- Rb2LaPrO4 (space group P2/m): r2SCAN meta-GGA volume of the conventional unit cell 156.3 Å³, number of formula units Z 1, volume per atom 19.54 Å³
- CuAl (space group P6/mmm): r2SCAN meta-GGA volume of the conventional unit cell (Z = 3) 89.28 Å³
- half-Heusler YPdSb: revTPSS volume of the conventional unit cell (Z = 4) 278.8 Å³
- magnesium silicon diphosphide (space group Pna21): GGA-PBE volume of the conventional unit cell 340.3 Å³, number of atoms in the cell 16
- Pt4Al (space group P4/m): GGA-PBEsol volume of the conventional unit cell (20 atoms) 293.4 Å³, volume per atom 14.67 Å³
- YGaH (space group Cmcm): r2SCAN meta-GGA volume of the conventional unit cell (Z = 4) 189.7 Å³
- GdNi2O4 (space group P21/c): r²SCAN+U volume of the conventional unit cell 293.4 Å³, number of atoms in the cell 28
- TiFePdSi2 (space group I-4m2): GGA-PBE volume of the conventional unit cell (Z = 2) 142.6 Å³, volume per atom 14.26 Å³
- Ag24PtP7Te32 (space group P1): r²SCAN+rVV10 volume of the conventional unit cell 1836 Å³, number of atoms in the cell 64
- Na2NiO2 (space group Immm): GGA-PBEsol volume of the conventional unit cell 121.4 Å³, number of atoms in the cell 10, volume per atom 12.14 Å³
- ZrSeTe (space group P3m1): rev-vdW-DF2 volume of the conventional unit cell 82.80 Å³, number of formula units Z 1, volume per atom 27.60 Å³
- NiRhAs (space group P4mm): r2SCAN meta-GGA volume of the conventional unit cell 326.6 Å³, number of formula units Z 8
- SnGeSi6O16 (space group C2/m): DFT-LDA volume of the conventional unit cell 403.3 Å³, number of formula units Z 2
- CoNiAs (space group P-62m): r2SCAN meta-GGA volume of the conventional unit cell (Z = 3) 106.8 Å³
- Ti4Nb3Pt2 (space group P-3m1): r²SCAN+SOC volume of the conventional unit cell 145.5 Å³, number of atoms in the cell 9
- K5AgTe3 (space group P-62m): PET-OMat-S (machine-learned potential) volume of the conventional unit cell 404.9 Å³, number of formula units Z 1
- Mo3SeI4 (space group C2/m): r2SCAN meta-GGA volume of the conventional unit cell 1169 Å³, number of formula units Z 4, volume per atom 36.54 Å³
- GeSiO4 (space group Cc): GGA-PBE volume of the conventional unit cell 386.6 Å³, number of atoms in the cell 24
- rhombohedral BaTiO3 (space group R3m): GGA-PBEsol volume of the conventional unit cell (hexagonal axes) 191.9 Å³, number of atoms in the cell 15, volume per atom 12.80 Å³
- In2Al4N3Sb3 (space group P3m1): r2SCAN meta-GGA volume of the conventional unit cell (12 atoms) 248.2 Å³
- PdNTe (space group P21/c): r²SCAN+rVV10 volume of the conventional unit cell 267.0 Å³, number of atoms in the cell 12
- defect chalcopyrite zinc gallium sulfide (space group I-4): r2SCAN meta-GGA volume of the conventional unit cell 293.3 Å³, number of formula units Z 2
- tantalum diarsenide (space group C2/m): r²SCAN+rVV10 volume of the conventional unit cell 214.4 Å³, number of atoms in the cell 12
- Al2PbBr6 (space group R3): rVV10 volume of the conventional unit cell (hexagonal axes) 897.7 Å³, number of atoms in the cell 27
- ordered TaTe0.5SeS0.5 (space group P3m1): PBE+D3(BJ) volume of the conventional unit cell 128.9 Å³, number of atoms in the cell 6
- BaMoBiO6 (space group P312): HSE06 hybrid DFT volume of the conventional unit cell (Z = 1) 149.0 Å³
- In3Al5N8 (space group P3m1): GGA-PBEsol volume of the conventional unit cell 196.3 Å³, number of formula units Z 1, volume per atom 12.27 Å³
- ordered CuGe2Sb0.5As2.5 (space group Cm): PET-OMat-S (machine-learned potential) volume of the conventional unit cell 573.4 Å³, number of atoms in the cell 24
- Zr3ZnN (space group Pm-3m): r2SCAN meta-GGA volume of the conventional unit cell (5 atoms) 87.20 Å³
- Ni2InGaO5 (space group C2/m): r²SCAN+U volume of the conventional unit cell 395.3 Å³, number of atoms in the cell 36
- NbTiV2O8 (space group Pm): WC volume of the conventional unit cell (12 atoms) 125.9 Å³
- AgSbF4 (space group P4/mmm): GGA-PBEsol volume of the conventional unit cell 86.59 Å³, number of atoms in the cell 6